DFT results

Crystal; Symmetry; Theory; Result
LiCu2SbS4; I-42m, #121; HSE06; cell volume V (16 atoms) 326.3 Å³
LaNi3PdGa; P2/m, #10; r2SCAN; cell volume V (Z = 1) 92.88 Å³
Ir; P63/mmc, #194; r2SCAN; "cell volume V (4 atoms) 56.91 Å³; volume per atom 14.23 Å³"
Ta5W17GeSb; P4mm, #99; r2SCAN; cell volume V (24 atoms) 397.4 Å³
CoNiGa2; P4/mmm, #123; r2SCAN; "cell volume V (4 atoms) 47.32 Å³; volume per atom 11.83 Å³"
KCo4S4; I4/mmm, #139; r2SCAN; "cell volume V 335.5 Å³; number of formula units Z 2"
Zn2SeSF2; P1, #1; PBEsol; "cell volume V 122.1 Å³; number of formula units Z 1; volume per atom 20.34 Å³"
ScPb2NbO6; Amm2, #38; SevenNet-l3i5 (machine-learned potential); "cell volume V 289.0 Å³; number of formula units Z 2; volume per atom 14.45 Å³"
Zr2TeSe; Imma, #74; LDA; "cell volume V 351.4 Å³; number of formula units Z 4"
NbPO5; P2/m; r2SCAN; "cell volume V (Z = 4) 413.3 Å³; volume per atom 14.76 Å³"
hexagonal YPdAl; P-62m; PBE; "cell volume V 181.2 Å³; number of formula units Z 3"
Y3AsS2; I4/mmm; r2SCAN; "cell volume V 268.0 Å³; number of formula units Z 2"
ordered Mg0.75Zn0.25O; R-3m, #166; MACE-MPA-0+D3(BJ) (machine-learned potential); "cell volume V (hexagonal axes) 227.6 Å³; number of atoms in the cell 24"
bct Sn; I4/mmm; PBEsol; "cell volume V 52.55 Å³; number of atoms in the cell 2"
antifluorite Na2S; Fm-3m; r2SCAN; "cell volume V 273.5 Å³; number of formula units Z 4"
ordered Hf0.75Ti0.25S2; P2/m, #10; PET-OMat-S+D3(BJ) (machine-learned potential); "cell volume V 249.0 Å³; number of atoms in the cell 12"